First-principles data

* C6H7BrClN (space group P-1, triclinic): r²SCAN+rVV10 shifted to the HSE06 gap refractive index in the long-wavelength limit 1.79, high-frequency relative permittivity 3.22, index of refraction at 589 nm 1.84, zero-frequency electronic birefringence Δn(0) 0.334, optical anisotropy Δn (589 nm) 0.373, Abbe's number 26
* sodium calcium iodide Na6CaI8 (space group Fm-3m, cubic): r²SCAN+rVV10 shifted to the HSE06 gap refractive index in the long-wavelength limit 1.86, high-frequency relative permittivity 3.47, index of refraction at 589 nm 1.91, Abbe's number 25, optical absorption edge at 1 μm⁻¹ (direct transitions only) 4.89 eV, theoretical E_onset − E_g 0.02 eV
* holmium silver telluride HoAgTe2 (space group P-42_1m, tetragonal): r²SCAN+rVV10 shifted to the HSE06 gap refractive index in the long-wavelength limit 3.08, high-frequency relative permittivity 9.52, index of refraction at 589 nm 3.75, zero-frequency electronic birefringence Δn(0) 0.088, optical anisotropy Δn (589 nm) 0.068, optical absorption edge at 1 μm⁻¹ (direct transitions only) 1.93 eV
* Rb3Ac2BiS6 (space group C2/m): r²SCAN+rVV10 shifted to the HSE06 gap refractive index in the long-wavelength limit 2.25, high-frequency relative permittivity 5.07, index of refraction at 589 nm 2.38, zero-frequency electronic birefringence Δn(0) 0.122, optical anisotropy Δn (589 nm) 0.155, Abbe's number 13
* radium strontium scandium oxide Ra2SrSc2O6 (space group I4/mmm, tetragonal): r²SCAN shifted to the HSE06 gap refractive index in the long-wavelength limit 1.96, high-frequency relative permittivity 3.83, index of refraction at 589 nm 1.99, zero-frequency electronic birefringence Δn(0) 0.020, optical anisotropy Δn (589 nm) 0.024, Abbe's number 36
* indium plutonium chloride InPuCl5 (space group C2/c, monoclinic): r²SCAN+rVV10 shifted to the HSE06 gap refractive index in the long-wavelength limit 2.15, high-frequency relative permittivity 4.62, index of refraction at 589 nm 1.99, zero-frequency electronic birefringence Δn(0) 0.146, optical anisotropy Δn (589 nm) 0.074, optical absorption edge at 1 μm⁻¹ (direct transitions only) 1.44 eV
* C18H13N5 (space group P-1, triclinic): r²SCAN+rVV10 shifted to the HSE06 gap refractive index in the long-wavelength limit 1.93, high-frequency relative permittivity 3.74, index of refraction at 589 nm 1.91, zero-frequency electronic birefringence Δn(0) 0.465, optical anisotropy Δn (589 nm) 0.862, optical absorption edge at 1 μm⁻¹ (direct transitions only) 1.48 eV
* rubidium potassium neptunium oxide RbK2NpO5 (space group Immm, orthorhombic): r²SCAN shifted to the HSE06 gap with spin–orbit coupling refractive index in the long-wavelength limit 1.83, high-frequency relative permittivity 3.35, index of refraction at 589 nm 1.89, zero-frequency electronic birefringence Δn(0) 0.028, optical anisotropy Δn (589 nm) 0.018, Abbe's number 17
* strontium chromium molybdenum oxide Sr2CrMoO6 (space group C2/m, monoclinic): r²SCAN+U shifted to the HSE06 gap refractive index in the long-wavelength limit 2.38, high-frequency relative permittivity 5.69, index of refraction at 589 nm 2.59, zero-frequency electronic birefringence Δn(0) 0.172, optical anisotropy Δn (589 nm) 0.353, optical absorption edge at 1 μm⁻¹ (direct transitions only) 2.73 eV
* K3Sm3NpS8 (space group R-3m): r²SCAN+rVV10 shifted to the HSE06 gap refractive index in the long-wavelength limit 2.09, high-frequency relative permittivity 4.38, index of refraction at 589 nm 2.17, zero-frequency electronic birefringence Δn(0) 0.150, optical anisotropy Δn (589 nm) 0.182, Abbe's number 18
* lithium aluminum bromide LiAlBr4 (space group I-4, tetragonal): r²SCAN+rVV10 shifted to the HSE06 gap refractive index in the long-wavelength limit 1.74, high-frequency relative permittivity 3.02, index of refraction at 589 nm 1.77, zero-frequency electronic birefringence Δn(0) 0.001, optical anisotropy Δn (589 nm) 0.001, Abbe's number 38
* Ba4La2Ti3Nb2O18 (space group R-3m, rhombohedral): r²SCAN shifted to the HSE06 gap refractive index in the long-wavelength limit 2.21, high-frequency relative permittivity 4.87, index of refraction at 589 nm 2.28, zero-frequency electronic birefringence Δn(0) 0.073, optical anisotropy Δn (589 nm) 0.081, Abbe's number 24
* Na3Bi2InS6 (space group C2/m): r²SCAN shifted to the HSE06 gap with spin–orbit coupling refractive index in the long-wavelength limit 2.81, high-frequency relative permittivity 7.91, index of refraction at 589 nm 3.31, zero-frequency electronic birefringence Δn(0) 0.260, optical anisotropy Δn (589 nm) 0.468, optical absorption edge at 1 μm⁻¹ (direct transitions only) 2.26 eV
* lithium uranium plutonium bromide Li2UPuBr8 (space group P2/m, monoclinic): r²SCAN+U shifted to the HSE06 gap refractive index in the long-wavelength limit 1.87, high-frequency relative permittivity 3.48, index of refraction at 589 nm 1.84, zero-frequency electronic birefringence Δn(0) 0.118, optical anisotropy Δn (589 nm) 0.095, optical absorption edge at 1 μm⁻¹ (direct transitions only) 1.68 eV
* Ca2PbUO6 (space group R3): r²SCAN shifted to the HSE06 gap refractive index in the long-wavelength limit 2.09, high-frequency relative permittivity 4.37, index of refraction at 589 nm 2.17, zero-frequency electronic birefringence Δn(0) 0.017, optical anisotropy Δn (589 nm) 0.014, Abbe's number 19
* Na2TlLaF8 (space group Pmmm): r²SCAN shifted to the HSE06 gap refractive index in the long-wavelength limit 1.55, high-frequency relative permittivity 2.40, index of refraction at 589 nm 1.56, zero-frequency electronic birefringence Δn(0) 0.023, optical anisotropy Δn (589 nm) 0.025, Abbe's number 48
* sodium molybdenum fluoride Na2MoF6 (space group P4_2/mnm, tetragonal): r²SCAN+U shifted to the HSE06 gap refractive index in the long-wavelength limit 1.49, high-frequency relative permittivity 2.23, index of refraction at 589 nm 1.51, zero-frequency electronic birefringence Δn(0) 0.018, optical anisotropy Δn (589 nm) 0.020, optical absorption edge at 1 μm⁻¹ (direct transitions only) 5.46 eV
* TlPuO3(SeO3) (space group P1, triclinic): r²SCAN shifted to the HSE06 gap refractive index in the long-wavelength limit 2.07, high-frequency relative permittivity 4.27, index of refraction at 589 nm 2.23, zero-frequency electronic birefringence Δn(0) 0.359, optical anisotropy Δn (589 nm) 0.539, optical absorption edge at 1 μm⁻¹ (direct transitions only) 2.53 eV
* intermetallic TaNbPt2Ga2 (space group Pm, monoclinic): r²SCAN shifted to the HSE06 gap refractive index in the long-wavelength limit 4.32, high-frequency relative permittivity 18.7, index of refraction at 589 nm 5.48, zero-frequency electronic birefringence Δn(0) 0.002, optical anisotropy Δn (589 nm) 0.042, optical absorption edge at 1 μm⁻¹ (direct transitions only) 1.32 eV
* RbPa(PO4)2 (space group P-3, trigonal): r²SCAN shifted to the HSE06 gap refractive index in the long-wavelength limit 1.64, high-frequency relative permittivity 2.69, index of refraction at 589 nm 1.66, zero-frequency electronic birefringence Δn(0) 0.026, optical anisotropy Δn (589 nm) 0.027, Abbe's number 37
* Rb2SbB3O8 (space group P2_1/c, monoclinic): r²SCAN shifted to the HSE06 gap refractive index in the long-wavelength limit 1.64, high-frequency relative permittivity 2.67, index of refraction at 589 nm 1.65, zero-frequency electronic birefringence Δn(0) 0.051, optical anisotropy Δn (589 nm) 0.054, Abbe's number 63
* SrY2TiN4 (space group Cmcm): r²SCAN shifted to the HSE06 gap refractive index in the long-wavelength limit 2.53, high-frequency relative permittivity 6.40, index of refraction at 589 nm 2.72, zero-frequency electronic birefringence Δn(0) 0.062, optical anisotropy Δn (589 nm) 0.067, optical absorption edge at 1 μm⁻¹ (direct transitions only) 2.78 eV
* SmGdO2Cl2 (space group P4mm, tetragonal): r²SCAN shifted to the HSE06 gap refractive index in the long-wavelength limit 1.96, high-frequency relative permittivity 3.85, index of refraction at 589 nm 1.99, zero-frequency electronic birefringence Δn(0) 0.039, optical anisotropy Δn (589 nm) 0.040, Abbe's number 49
* potassium barium gold hydride KBaAu3H6 (space group R3, rhombohedral): r²SCAN shifted to the HSE06 gap refractive index in the long-wavelength limit 1.99, high-frequency relative permittivity 3.94, index of refraction at 589 nm 2.12, zero-frequency electronic birefringence Δn(0) 0.103, optical anisotropy Δn (589 nm) 0.177, Abbe's number 9.1
* K3CmSb2O6 (space group P-3m1, trigonal): r²SCAN shifted to the HSE06 gap refractive index in the long-wavelength limit 1.87, high-frequency relative permittivity 3.51, index of refraction at 589 nm 1.93, zero-frequency electronic birefringence Δn(0) 0.067, optical anisotropy Δn (589 nm) 0.083, Abbe's number 21
* KCrP2Se4S3 (space group C2, monoclinic): r²SCAN+rVV10 shifted to the HSE06 gap refractive index in the long-wavelength limit 2.45, high-frequency relative permittivity 5.98, index of refraction at 589 nm 2.65, zero-frequency electronic birefringence Δn(0) 0.149, optical anisotropy Δn (589 nm) 0.221, optical absorption edge at 1 μm⁻¹ (direct transitions only) 2.68 eV
* Ag4BrClF2 (space group Pmmn, orthorhombic): r²SCAN shifted to the HSE06 gap refractive index in the long-wavelength limit 2.02, high-frequency relative permittivity 4.08, index of refraction at 589 nm 2.12, zero-frequency electronic birefringence Δn(0) 0.095, optical anisotropy Δn (589 nm) 0.120, optical absorption edge at 1 μm⁻¹ (direct transitions only) 2.82 eV
* RbKTi4(PO4)6 (space group R-3, rhombohedral): r²SCAN shifted to the HSE06 gap refractive index in the long-wavelength limit 1.82, high-frequency relative permittivity 3.32, index of refraction at 589 nm 1.87, zero-frequency electronic birefringence Δn(0) 0.028, optical anisotropy Δn (589 nm) 0.030, Abbe's number 23
* potassium sodium cerium oxide K3NaCe2O6 (space group C2/m, monoclinic): r²SCAN shifted to the HSE06 gap refractive index in the long-wavelength limit 1.85, high-frequency relative permittivity 3.42, index of refraction at 589 nm 1.89, zero-frequency electronic birefringence Δn(0) 0.100, optical anisotropy Δn (589 nm) 0.116, Abbe's number 27
* GaZrBr5 (space group C2/c): r²SCAN+rVV10 shifted to the HSE06 gap refractive index in the long-wavelength limit 2.07, high-frequency relative permittivity 4.27, index of refraction at 589 nm 2.22, zero-frequency electronic birefringence Δn(0) 0.105, optical anisotropy Δn (589 nm) 0.186, optical absorption edge at 1 μm⁻¹ (direct transitions only) 2.70 eV